formula; symmetry; system; method; remark; result
AgCd3Pd2; No. 123; -; r2SCAN meta-GGA; -; "permittivity at 633 nm (ε1) -10; permittivity at 633 nm (ε2) 5.9"
Au5CaGe2; No. 71; -; r2SCAN meta-GGA; -; density of states within about 0.4 eV of the Fermi level 0.308 states/eV per atom
Sr2AgGaF8; C2/m; -; r2SCAN meta-GGA; -; "gap slope with pressure 15.7 meV/GPa; calculated gap slope with log volume -0.79 eV; calculated least direct gap slope with log volume -0.91 eV; hydrostatic bulk modulus 50.4 GPa"
CuNi6S8; No. 148; -; HSE06 hybrid DFT; -; sizes of the largest moments within atomic spheres (Ni) 0.43 μB
CuLaSeTe; No. 166; -; MACE-MPA-0 (machine-learned potential); -; formation energy -1.13 eV per atom
iron(III) selenite (Fe2(SeO3)3); No. 176; -; r2SCAN with spin–orbit coupling; -; "magnetic anisotropy constant -0.22 MJ/m³; magnetic anisotropy energy -0.14 meV per magnetic atom"
Ca3O6Pu; No. 148; -; r2SCAN meta-GGA; -; net magnetic moment 0.20 μB per atom
EuGe2Ni2; No. 139; -; r2SCAN meta-GGA; -; formation energy -0.60 eV per atom
Al14Ca13; No. 12; -; r2SCAN meta-GGA; -; "nearest neighbours (Al–Al) 2.63 Å; nearest neighbours (Ca–Al) 3.13 Å"
Ba2InO6Zr; No. 123; -; r2SCAN meta-GGA; -; "quadrupole coupling size (In) 23.2 MHz; highest NQR line (In) 3.87 MHz"
CaO5Ti2; No. 5; -; r2SCAN meta-GGA; -; "energy above hull 44 meV/atom; cohesive energy 6.57 eV/atom; density 3.77 g/cm³"
Cu2NiF5; Cmcm; -; r2SCAN+U; -; "magnetisation 0.34 T; spin polarisation at Fermi level -100 %"
ordered InAs0.25P0.75(110) surface; No. 215; outermost layer In2P2, subsurface In2AsP and, on the other side, outermost layer In2AsP, subsurface In2P2; r2SCAN+rVV10; -; "mean surface energy 0.80 J/m²; mean tensile surface stress averaged over directions 0.5 N/m"
orthorhombic CaHfO3; Pnma; -; GW (G0W0@r2SCAN); -; calculated band gap 6.88 eV
ClI5In2KY; No. 1; -; PET-OMAD-S (machine-learned potential); -; volume 42.1 Å³ per atom
Mg4HgS5; R3m; -; r2SCAN meta-GGA; -; "highest phonon frequency 422 cm-1; highest longitudinal phonon frequency at gamma 422 cm-1; mean phonon frequency 227 cm-1; Debye temperature of the mean phonon frequency 435 K; widest phonon gap 11 cm-1; zero point energy 42.2 meV/atom"
BiSb3Te6; Cm; -; r2SCAN+rVV10; -; "exfoliation energy 19.8 meV/Å²; exfoliation energy 64 meV/atom; layer step in vacuum level 0.01 eV"
InIr2RhY3Zn2; No. 38; -; r2SCAN meta-GGA; -; "absorption of a small sphere in water (400 to 700 nm) 15 μm²/μm³; absorption of a small sphere in water (700 to 1350 nm) 4.6 μm²/μm³"
As2Ga4InP3; No. 160; -; MN12-SX; -; calculated smallest direct gap 1.389 eV
Y2CoNi4Si3; P-4m2; +1% uniaxial strain along [100]; PET-OMat-S (machine-learned potential); -; volume 14.8 Å³ per atom
kesterite copper zinc tin sulfide; -; vanadium substitutional on tin; r2SCAN with HSE06 band edges; -; "zero phonon line (hole capture at charge -1) 0.81 eV; relaxation energy (hole capture at charge -1) 0.07 eV; emission peak if radiative (hole capture at charge -1) 0.74 eV; emission width at 300 K (hole capture at charge -1) 0.15 eV"
cubic perovskite caesium cadmium chloride; -; +1.5% biaxial strain in the (001) plane; r2SCAN meta-GGA; -; lowest optical phonon at the zone centre (negative if imaginary) 49.93 cm⁻¹
SnS; Cmcm; holes; r2SCAN with spin–orbit coupling; The undoped crystal's own electrons and holes change the coefficient by 10 μV/K or more up to 10¹⁹ per cm³ at 900 K, and the second set's often at heavier doping and lower temperature too. Those values hang on the gap, and on giving electrons and holes the same relaxation time. r2SCAN usually makes a gap too narrow. HSE06 gives these bands a gap of 1.31 eV; "Seebeck coefficient at 600 K (doping 1e+18 per cm³) 668 μV/K; Seebeck coefficient at 600 K (doping 1e+19 per cm³) 471 μV/K; Seebeck coefficient at 600 K (doping 1e+20 per cm³) 273 μV/K; Seebeck coefficient at 600 K (doping 1e+21 per cm³) 91 μV/K"
Bi2Mg4N; No. 139; -; PET-OMat-S (machine-learned potential); -; lowest optical phonon at the zone centre (negative if imaginary) 56.76 cm⁻¹